crystal; space group; method; result
MnInPuCl6; P-31c; r²SCAN+U; unit cell volume (18 atoms) 562.9 Å³
CaFe4(PO4)4; P-1; r²SCAN+U; "volume of the conventional unit cell 339.2 Å³; number of formula units Z 1"
IrOsS4; P2/m, No. 10; rVV10; cell volume V (Z = 1) 110.0 Å³
Al12InMg16; Cm, No. 8; DFT-r2SCAN; "unit cell volume 1148 Å³; number of formula units Z 2"
GeSiO4; C2221; DFT-PBE; volume of the unit cell (24 atoms) 365.3 Å³
TiCdSb2; P3m1, No. 156; DFT-PBE; "volume of the conventional unit cell 114.3 Å³; number of atoms in the cell 4"
Zr2SrBaO6; Fm-3m, No. 225; SevenNet-0 (machine-learned potential); "volume of the conventional unit cell 604.2 Å³; number of formula units Z 4; volume per atom 15.10 Å³"
Ta5SeS2; Pm, No. 6; r²SCAN+D4; unit cell volume (Z = 10) 1535 Å³
RhCu2; Cmcm; DFT (LDA); "unit cell volume 142.5 Å³; number of formula units Z 4; volume per atom 11.87 Å³"
C7H12N2Cl2; Cmcm, No. 63; HSE06+D3; unit cell volume (Z = 4) 970.6 Å³
C11b niobium disilicide; -; optB88-vdW; "conventional cell volume 91.22 Å³; number of formula units Z 2"
Al2Ni6Nb3; Im-3m, No. 229; DFT-r2SCAN; "unit-cell volume 570.2 Å³; number of formula units Z 4; volume per atom 12.96 Å³"
InGdK2Se4; I-42m, No. 121; r²SCAN+rVV10; cell volume (Z = 2) 452.0 Å³
PtNiNb4; P4mm, No. 99; HISS; "unit cell volume 96.88 Å³; number of formula units Z 1"
Ba6As3O2; I4/mmm, No. 139; r²SCAN+rVV10; "volume of the unit cell (Z = 2) 703.6 Å³; volume per atom 31.98 Å³"
C15 ZrCr2; Fd-3m; PET-OMAD-S (machine-learned potential); "conventional cell volume 350.2 Å³; number of formula units Z 8"
Mn2WBr7; C2/m; r²SCAN+U+rVV10; cell volume (40 atoms) 1190 Å³
zinc telluride; P-3m1, No. 164; r²SCAN+D3(BJ); "cell volume (4 atoms) 112.6 Å³; volume per atom 28.14 Å³"
Zr2Ag2In3Sn; Fmmm; PET-OMat-S (machine-learned potential); conventional cell volume (Z = 4) 678.9 Å³
B2NSb; P-6m2, No. 187; rev-vdW-DF2; unit-cell volume (Z = 1) 62.49 Å³
WCaS4; I41/a, No. 88; DFT-r2SCAN; "unit cell volume (24 atoms) 585.8 Å³; volume per atom 24.41 Å³"
AlPdO2; R-3m, No. 166; DFT-HSE06; "conventional cell volume (hexagonal axes) 123.7 Å³; number of formula units Z 3"
Y2FeC; Immm; r²SCAN+rVV10; "unit cell volume 169.0 Å³; number of formula units Z 2; volume per atom 21.13 Å³"
AuAcN; C2/m, No. 12; r²SCAN+rVV10; "unit cell volume 262.4 Å³; number of atoms in the cell 12"
dibarium silicide; Fm-3m, No. 225; DFT-r2SCAN; "unit cell volume 516.3 Å³; number of atoms in the cell 12"
Ga3Rh4Ni; Pmmm, No. 47; DFT-r2SCAN; "volume of the unit cell (8 atoms) 105.9 Å³; volume per atom 13.24 Å³"
SnCaSSe; Pmm2, No. 25; DFT-HSE06; "unit cell volume 102.9 Å³; number of formula units Z 1; volume per atom 25.72 Å³"
La4N3; I4/mmm, No. 139; DFT-HSE06; volume of the unit cell (14 atoms) 293.7 Å³
dicopper tin trisulfide; Imm2, No. 44; PET-OMat-S (machine-learned potential); "unit-cell volume (Z = 2) 245.4 Å³; volume per atom 20.45 Å³"
NbRuIrMo; Pmmm; vdW-DF3-opt2; "unit cell volume 60.64 Å³; number of formula units Z 1"
Al2NP; R3m, No. 160; PET-OMat-S (machine-learned potential); cell volume V (hexagonal axes, Z = 6) 365.7 Å³
AlPd2; Pnma, No. 62; DFT (LDA); "unit cell volume 165.1 Å³; number of atoms in the cell 12"